Calculated properties

| crystal | symmetry | case | method | CBM depth below vacuum [eV] |
|---|---|---|---|---|
| cubic Cs2PoI6(1 1 1) surface | #225 | terminated by CsI3 over Po, from the bulk band edges | r2SCAN+rVV10 | 4.27 |